| Formula | Space group | Method | Volume of the unit cell (Z = 1) [Å³] |
|---|---|---|---|
| Na2LaBiSe4 | P2/m | r²SCAN | 222.0 |